Calculated properties

CaPd₃Ti₄O₁₂ [Im-3] | GW (G₀W₀@r²SCAN) | calculated smallest valence-to-conduction band separation at the same k-point 1.83 eV | Z_VBM 0.69 | quasiparticle renormalization factor Z at the CBM 0.71 | calculated energy gap including spin-orbit interaction 1.82 eV | calculated E_g^dir (with SOC) 1.82 eV